| compound | symmetry | functional | unit-cell volume (Z = 1) [Å³] | volume per atom [Å³] |
|---|---|---|---|---|
| SrMg₂Ag₃ intermetallic | P6/mmm | PBEsol | 132.6 | 22.10 |